Simulation summary

## B6Sb5P (P31m)
DFT-r2SCAN results
unit cell volume (12 atoms): 201.8 Å³

## SrLaZnNbO6 (P1)
DFT-PBEsol results
unit cell volume: 126.1 Å³
number of atoms in the cell: 10

## Cu₃Os (P4/mmm, No. 123)
PET-OMat-S (machine-learned potential) results
unit cell volume: 50.45 Å³
number of atoms in the cell: 4

## trimagnesium diantimonide (P-3m1, No. 164)
DFT-HSE06 results
unit cell volume: 130.3 Å³
number of atoms in the cell: 5

## LiCuO2 (Fd-3m)
DFT-r2SCAN results
unit cell volume: 546.6 Å³
number of formula units Z: 16

## AuGaMg (P-62m, No. 189)
DFT-r2SCAN results
unit cell volume: 159.2 Å³
number of atoms in the cell: 9

## Cs3BO3 (P63/m)
r²SCAN+rVV10 results
unit cell volume: 320.7 Å³
number of atoms in the cell: 14

## zinc-blende gallium(III) antimonide
DFT-PBEsol results
unit cell volume: 228.3 Å³
number of atoms in the cell: 8
volume per atom: 28.53 Å³